DFT results

[r²SCAN] MoRh2 (Pnma, no. 62): bare plasma frequency ω_pl = 3.83 eV, Fermi-surface rms average of v_F = 3.43 ×10⁵ m/s, ρλ = 13.4 ×10⁻¹⁶ Ω m², minimum plasma energy ħω_p = 3.36 eV, maximum plasma frequency = 4.51 eV, best-axis ρλ = 10.7 ×10⁻¹⁶ Ω m²
[r²SCAN] famatinite Cu3S4Sb (I-42m, no. 121): elastic compliance sum S11 + S12 at 0 K = 12.3 1/TPa, elastic compliance S13 at 0 K = -7.80 1/TPa, elastic compliance S33 at 0 K = 20.1 1/TPa